Calculated properties

At the HSE06+BSE level, NaBaP [F-43m] shows a binding energy of the lowest direct exciton of 0.402 eV.

At the DFT (r2SCAN) level, orthorhombic ordered Ba0.5Ca0.5Zn2 [Immm] shows a states at the Fermi level of 0.62 per eV per atom.

According to DFT (r2SCAN), tetragonal Zr5TaGe4 [P4/m] (-2% biaxial strain in the (001) plane) has a lattice constant a of 6.942 Å, a lattice constant c of 3.836 Å, a density of 8.333 g/cm³, a mean distance to the nearest neighbour of 2.649 Å, a shortest distance from Zr to its first shell of neighbours of 2.727 Å and a longest distance from Zr to its first shell of neighbours of 2.892 Å.

According to PET-OMat-S (machine-learned potential), tetragonal Ti2CuGe [P4/mmm] has a lowest optical phonon at the zone centre (negative if imaginary) of 121.6 cm⁻¹.

At the hybrid DFT (HSE06) level, N-site S (S_N) in orthorhombic CdGaON [Pca21] shows a transition level above valence band (+1/0) of 1.63 eV and a transition level below conduction band (+1/0) of 0.02 eV.

According to r²SCAN+rVV10, tetragonal Sn5AsTe4 [I4] has a reflectance (450 nm) of 70 %, a reflectance (550 nm) of 74 %, a reflectance (633 nm) of 76 % and a reflectance (650 nm) of 76 %.

According to r²SCAN+rVV10 shifted to the HSE06 gap, GdErCl6 [C2] has a refractive index at long wavelengths of 1.70, an electronic permittivity of 2.90, a refractive index at 589 nm of 1.72, a birefringence at long wavelengths of 0.030, a birefringence at 589 nm of 0.032 and a Abbe number of 46.

At the r²SCAN+U shifted to the HSE06 gap level, monoclinic NiSn3F9 [Cc] shows a refractive index at 589 nm (at 3° from c) of 0.22, a refractive index at 589 nm (nearly perpendicular to the bc plane) of 1.81 and a refractive index at 589 nm (along b) of 1.98.

At the r²SCAN + spin-orbit coupling level, valence-band holes in hexagonal DyAuGe [P63mc] (remark: The undoped crystal's own electrons and holes change the coefficient by 10 μV/K or more up to 10²⁰ per cm³ at 300 K, up to 10²⁰ at 600 K and up to 10²⁰ at 900 K, and the second set's often at heavier doping and lower temperature too. Those values, of which some even have their sign reversed, hang on the overlap, and on giving electrons and holes the same relaxation time. r2SCAN can close a real gap. In the DFT code and without spin-orbit coupling, HSE06 gives these bands no gap) shows a highest power factor over relaxation time (300 K) of 1.6 ×10¹⁰ W/(m K² s), a highest power factor over relaxation time (600 K) of 6.6 ×10¹⁰ W/(m K² s) and a highest power factor over relaxation time (900 K) of 14 ×10¹⁰ W/(m K² s).

At the hybrid DFT (HSE06) level, a N interstitial defect (N_i) in a-Al2O3 (remark: this method failed its lab check; a learned potential made the glass) shows a standard deviation over sites of the transition level above valence band (+1/0) of 0.21 eV, a standard deviation over sites of the transition level above valence band (0/-1) of 0.41 eV, a standard deviation over sites of the transition level above valence band (-1/-2) of 0.42 eV, a standard deviation over sites of the transition level above valence band (-2/-3) of 0.84 eV, a standard deviation over sites of the transition level above valence band (0/-2) of 0.35 eV and a standard deviation over sites of the transition level above valence band (-1/-3) of 0.49 eV.

At the DFT (r2SCAN) level, tetragonal Hf4Ni3Al16 [P4/mmm] shows a mean Bader charge (Hf) of 0.96 e, a mean Bader charge (Ni) of -3.28 e and a mean Bader charge (Al) of 0.38 e.

At the r²SCAN+rVV10 level, monoclinic HgTl4OSe [P21/m] shows a mean Bader basin volume (Hg) of 32.9 Å³, a mean Bader basin volume (Tl) of 28.8 Å³, a mean Bader basin volume (O) of 14.6 Å³ and a mean Bader basin volume (Se) of 31.1 Å³.

At the PBE0 level, cubic GaAl6BN8 [F-43m] shows a computed band gap of 5.21 eV.

At the DFT (r2SCAN) level, monoclinic TlCuPS3 [P21/c] shows a field gradient Vzz (P) of -0.45 ×10²¹ V/m² and a field gradient's asymmetry (P) of 0.70.

At the r²SCAN with hybrid band edges level, amorphous Al0.8B0.2N1 on GaN (remark: a learned potential made the glass) shows a hole barrier of -0.198 eV.

According to hybrid DFT (HSE06), orthorhombic CuAlSeS [I212121] has a computed least direct gap of 2.64 eV, a computed band gap with spin-orbit coupling of 2.62 eV, a density of 4.13 g/cm³ and an energy above competing phases of 9 meV/atom.

According to DFT (r2SCAN), Hf2TiNiPd3As4 [Pm] has a volume of 17.1 Å³/atom.

At the HSE06 + spin-orbit coupling level, rhombohedral ordered Mg0.2Cd0.8Te [R3m] shows a undoped conductivity over relaxation time (a, 900 K) of 0.00037 ×10¹⁸ per Ω m s.

At the DFT (r2SCAN) level, monoclinic Sn3(PO4)2 [P21/c] shows an electron Frohlich coupling of 3.33, an electron polaron binding of 163 meV, an electron polaron mass of 2.1 m_e and a mean longitudinal polar phonon of 47 meV.

According to r²SCAN with HSE06 band edges, Zn-site Fe (Fe_Zn) in orthorhombic Zn2TaN3 [Cmc21] has a unpaired electrons (charge +2) of 4, a unpaired electrons (charge +1) of 5, a unpaired electrons (charge 0) of 4 and a unpaired electrons (charge -1) of 3.

According to DFT (r2SCAN), rhombohedral Y4N3S [R-3m] has an interband ε2 (3 eV) of 1.2 and an interband ε2 (5 eV) of 5.0.

According to r²SCAN+rVV10, Y6As2Te3Se [C2/m] has an interband ε2 (0.5 eV) of 45, an interband ε2 (0.75 eV) of 9.7, an interband ε2 (1 eV) of 4.1, an interband ε2 (1.25 eV) of 7.9, an interband ε2 (1.5 eV) of 10 and an interband ε2 (2 eV) of 3.9.

According to DFT (r2SCAN), orthorhombic Cu2AsTeSe2 [Cmc21] has a field gradient Vzz (Cu) of 3.16 ×10²¹ V/m², a field gradient's asymmetry (Cu) of 0.33, a quadrupole coupling size (Cu) of 16.8 MHz, a highest NQR line (Cu) of 8.57 MHz, a field gradient Vzz (As) of -10.1 ×10²¹ V/m² and a field gradient's asymmetry (As) of 0.48.

According to r²SCAN+rVV10, KPbScCl6 [P-31c] has an energy above hull of 28 meV/atom, a cohesive energy of 3.90 eV/atom, a density of 3.10 g/cm³ and a formation energy with spin-orbit coupling of -2.071 eV/atom.

At the DFT (r2SCAN) level, Nb6InSb [Pm-3] shows a volume of 18.6 Å³/atom.

According to DFT (r2SCAN), tetragonal HfNiCu [I4mm] has a quadrupole coupling size (Ni) of 10.5 MHz, a highest NQR line (Ni) of 5.26 MHz, a field gradient Vzz (Cu) of -1.50 ×10²¹ V/m², a field gradient's asymmetry (Cu) of 0.00, a quadrupole coupling size (Cu) of 7.99 MHz and a highest NQR line (Cu) of 4.00 MHz.

According to DFT (r2SCAN), orthorhombic Ag2SnSiS4 [Pmn21] has an energy above hull of 11 meV/atom, a cohesive energy of 3.65 eV/atom, a density of 4.47 g/cm³ and a formation energy with spin-orbit coupling of -0.462 eV/atom.

At the DFT (r2SCAN) level, monoclinic Ba2MgB2S6 [C2/m] shows a band gap's slope at 300 K (by thermal expansion) of 0.08 meV/K, a band gap's zero point shift (by thermal expansion) of 10 meV and a band gap's shift at 300 K (by thermal expansion) of 33 meV.

At the hybrid DFT (HSE06) level, orthorhombic GaAlBAs3 [Imm2] shows a lattice constant a of 3.762 Å, a lattice constant b of 3.777 Å, a lattice constant c of 16.55 Å, a density of 4.692 g/cm³ and a mean distance to the nearest neighbour of 2.300 Å.

According to r²SCAN with HSE06 band edges, interstitial H (H_i) in monoclinic K2(OH)Br [P21/m] has a zero phonon line (hole capture at charge 0) of 3.42 eV, a relaxation energy (hole capture at charge 0) of 3.14 eV, a mean phonon energy (hole capture at charge 0) of 153 meV and a classical barrier to nonradiative capture (hole capture at charge 0) of 0.01 eV.

According to r²SCAN + spin-orbit coupling, free carriers (electrons) in monoclinic Ag2HgSiSe3S [Cm] (remark: The undoped crystal's own electrons and holes change the coefficient by 10 μV/K or more up to 10¹⁸ per cm³ at 900 K, and the second set's often at heavier doping and lower temperature too. Those values hang on the gap, and on giving electrons and holes the same relaxation time. r2SCAN usually makes a gap too narrow. HSE06 gives these bands a gap of 1.21 eV) has a highest power factor over relaxation time (300 K) of 5.6 ×10¹⁰ W/(m K² s), a highest power factor over relaxation time (600 K) of 17 ×10¹⁰ W/(m K² s) and a highest power factor over relaxation time (900 K) of 30 ×10¹⁰ W/(m K² s).

According to r²SCAN+rVV10, VMoB2 [Cc] (remark: doubtful: it includes the strain energy of another functional's geometry) has an energy relative to the Amm2 order of 16.12 meV/atom.